Task: estimate the r²SCAN+D3(BJ) result for C9H7P3 [P-1].
Answer: energy of formation 0.25 eV/atom